a (001)-oriented Fe4 Ge1 Rh1 surface (space group P4/mmm, #123) was studied in DFT (r2SCAN), where its surface energy equals 1.29 J/m2.
Ni migration by the interstitial mechanism in Y3Al5O12 (garnet, charge 0) was studied in hybrid DFT (HSE06) (remark: this method missed its lab check), where its migration barrier (in all three dimensions) equals 0.70 eV.